Computed values

[r2SCAN] Th3GeSi (space group Cmmm), (021) surface: surface energy = 1.36 J/m²
[r2SCAN] TaVS (space group P21/c): plasma frequency = 2.98 eV, rms Fermi velocity = 3.10 ×10⁵ m/s, resistivity times mean free path = 18.3 ×10⁻¹⁶ Ω m², lowest plasma frequency = 2.87 eV, highest plasma frequency = 3.16 eV, resistivity times mean free path along best axis = 16.8 ×10⁻¹⁶ Ω m²
[r2SCAN] Th3P4-type Th3As4, temperature: 300, grain: 20: lattice thermal conductivity along c at 300 K by the Boltzmann equation in r2SCAN = 3.26 W/(m K) [lab value: thermal conductivity = 5.44 W/(m K)]
[r²SCAN + spin-orbit coupling] C7H4ClFO (space group P21/c, no. 14): r2SCAN gap with the coupling = 3.36 eV
[r2SCAN] Ti2CuIn (space group P4/mmm, no. 123): mean Bader basin volume (Ti) = 12.5 Å³, mean Bader basin volume (Cu) = 18.3 Å³, mean Bader basin volume (In) = 23.7 Å³
[r2SCAN] CuZn2MnS4 (space group I-42m) (remark: metallic, and in good metals electrons carry most of the heat): bulk over shear modulus = 3.12, longitudinal sound speed = 5.12 km/s, transverse sound speed = 2.43 km/s, mean sound speed = 2.73 km/s, Debye temperature = 303 K, minimum lattice thermal conductivity = 0.77 W/(m K)
[r2SCAN] Sr13Al6Si8O (space group C2/m, no. 12), (100) facet, 2 Sr termination above Sr: tensile surface stress averaged over directions = 1.0 N/m
[r²SCAN+rVV10] C10H16ClN2S4Sb (space group P-1, no. 2): mean Bader basin volume (N) = 10.8 Å³, mean Bader basin volume (H) = 6.4 Å³, mean Bader basin volume (Sb) = 23.4 Å³, mean Bader basin volume (C) = 8.4 Å³, mean Bader basin volume (S) = 28.0 Å³, mean Bader basin volume (Cl) = 33.1 Å³
[r²SCAN+U] LiCaNiF6 (space group P-31c, no. 163), at 300 K: median free path (heat carriers) = 17 nm, median speed (heat carriers) = 2.9 km/s, median lifetime (heat carriers) = 5.4 ps
[r2SCAN] Hf4SiN3 (space group P63/mmc, no. 194): elastic constant (C11) = 348 GPa, elastic constant (C12) = 149 GPa, elastic constant (C13) = 164 GPa, elastic constant (C33) = 368 GPa, elastic constant (C44) = 165 GPa
[r²SCAN, harmonic] KAu5 (space group P6/mmm, no. 191): top of the phonon spectrum by r2SCAN = 186 cm⁻¹, lowest phonon among the waves that double the cell (negative if imaginary) by r2SCAN = 33 cm⁻¹, ratio of the lowest phonon gap's upper edge to its lower (1 if there is no gap) by r2SCAN = 1, root-mean-square displacement of Au along one axis at 0 K by r2SCAN = 0.03509 Å, mean frequency of Au's vibrations by r2SCAN = 87 cm⁻¹, mean force constant of Au by r2SCAN = 107 N/m
[HSE06] 4H-SiC (space group P63mc), As on Si's site next to P on C's site (remark: As_Si–P_C(+2) can rearrange into a lower defect): net spin moment (charge +2) = 0 μB
[r2SCAN] PtAu2Sn8 (space group C2/m): mean Bader charge (Pt) = -1.23 e, mean Bader charge (Au) = -0.91 e, mean Bader charge (Sn) = 0.38 e
[r2SCAN] Sr3NiGa2 (space group Pnma, no. 62): plasma frequency = 1.99 eV, rms Fermi velocity = 2.23 ×10⁵ m/s, resistivity times mean free path = 31.2 ×10⁻¹⁶ Ω m², lowest plasma frequency = 1.18 eV, highest plasma frequency = 2.87 eV, resistivity times mean free path along best axis = 16.6 ×10⁻¹⁶ Ω m²
[r²SCAN + spin-orbit coupling] LaF3 (lanthanum trifluoride) (space group P63/mmc, no. 194), conduction electrons (remark: The electrons are so heavy that they may hop rather than move in bands, which the calculation assumes): Seebeck coefficient at 900 K (doping 1e+18 per cm³) = -968 μV/K, Seebeck coefficient at 900 K (doping 1e+19 per cm³) = -770 μV/K, Seebeck coefficient at 900 K (doping 1e+20 per cm³) = -572 μV/K, Seebeck coefficient at 900 K (doping 1e+21 per cm³) = -373 μV/K
[r2SCAN] NaLi2TiF8 (space group P2/m, no. 10): magnetisation = 0.084 T
[r2SCAN] zircon-type LuVO4 (space group I41/amd), at 600 K: frequency below which heat is carried (50%) = 68 cm-1, frequency below which heat is carried (90%) = 314 cm-1
[MACE-MPA-0 (machine-learned potential)] Zn5AuCu2 (space group I4/mmm, no. 139): lowest optical phonon at the zone centre (negative if imaginary) = 66.89 cm⁻¹
[r2SCAN] Zr2Ta4Zn3C3 (space group C2/c, no. 15): states at the Fermi level per eV per atom of its element (Zr 4d) = 0.85, states at the Fermi level per eV per atom of its element (Ta 5d) = 0.64, states at the Fermi level per eV per atom of its element (Zn 3d) = 0.019, states at the Fermi level per eV per atom of its element (C 2p) = 0.083
[r²SCAN+rVV10] CaY2Se4 (space group Cmcm, no. 63): volume = 26.6 Å³ per atom
[r²SCAN+U and HSE06] Sr2CrNbO6 (space group C2/m, no. 12): highest polar longitudinal frequency = 788 cm-1
[r2SCAN] Ni5PtSn2 (space group I4/mmm, no. 139): permittivity at 633 nm (ε1) = -12, permittivity at 633 nm (ε2) = 25
[r2SCAN] Pd3PtBi2 (space group Immm, no. 71): states at Fermi level with spin-orbit coupling = 0.58 per eV per atom
[MS2] cubic BZO (space group Pm-3m, no. 221) (remark: doubtful): hole mass (harmonic mean over directions) = 1.241 m_e